According to r2SCAN+rVV10, Ag2CdSiTe3Se (Cm, no. 8) (at T = 300 K) has a median mean free path Λ of thermal energy carriers of 14 nm, a thermal-conductivity-weighted median phonon group velocity of 1.4 km s⁻¹ and a median τ of heat-carrying phonons of 10 ps.

According to DFT-r2SCAN, TaPd12Cu6 (R-3) has a nearest-neighbour Pd–Cu distance of 2.66 angstrom and a nearest-neighbour Ta–Pd distance of 2.73 angstrom.